First-principles data

Rb<sub>2</sub>VCl<sub>4</sub>Br<sub>2</sub> (space group I4/mmm, tetragonal) by MACE-MPA-0 (machine-learned potential) -> cell volume (18 atoms) 564.6 Å³
Hf<sub>2</sub>S<sub>3</sub>Se (space group P3m1, trigonal) by PBE+D3(BJ) -> volume of the unit cell 135.1 Å³, number of formula units Z 1
HfMoPtS<sub>6</sub> (space group Cm, monoclinic) by rVV10 -> volume of the conventional unit cell 365.6 Å³, number of formula units Z 2
ZrPdCuIn (space group F-43m, cubic) by PET-OMat-S (machine-learned potential) -> unit cell volume (16 atoms) 279.0 Å³, volume per atom 17.44 Å³
caesium manganese bromide (space group P6<sub>3</sub>/mmc, hexagonal) by rVV10 -> conventional cell volume (Z = 2) 318.9 Å³, volume per atom 31.89 Å³
HfGaSb (space group P4/nmm, tetragonal) by r2SCAN -> volume of the conventional unit cell (Z = 2) 127.2 Å³
Cd4HgS4Te (space group Imm2) by Stillinger-Weber (force field) -> conventional cell volume 530.5 Å³, number of formula units Z 2
Tl<sub>2</sub>Bi<sub>2</sub>S (space group P-3m1, trigonal) by r2SCAN+rVV10 -> unit cell volume (Z = 1) 167.9 Å³
LaMnPdSb<sub>2</sub> (space group P4/nmm, tetragonal) by SevenNet-0 (machine-learned potential) -> unit-cell volume (Z = 2) 235.3 Å³
Cd2WVN4 (space group P-6m2) by r2SCAN -> cell volume V (8 atoms) 89.08 Å³, volume per atom 11.14 Å³
alpha-indium monochloride by LDA -> volume of the unit cell 1651 Å³, number of atoms in the cell 64
Ru<sub>3</sub>Zn<sub>2</sub>Si (space group P2/m, monoclinic) by SevenNet-l3i5 (machine-learned potential) -> unit cell volume (6 atoms) 82.03 Å³, volume per atom 13.67 Å³